WC run on beta-Si3N4 finished: conventional cell volume = 147.9 Å³, number of atoms in the cell = 14
DFT-r2SCAN run on Nb4Al (space group I4/mmm) finished: unit-cell volume = 175.1 Å³, number of atoms in the cell = 10
MACE-MPA-0 (machine-learned potential) run on CaMg3O4 (space group Pm-3m) finished: unit cell volume (Z = 1) = 87.71 Å³
rev-vdW-DF2 run on PdGeS3 (space group C2/m) finished: unit cell volume = 431.0 Å³, number of formula units Z = 4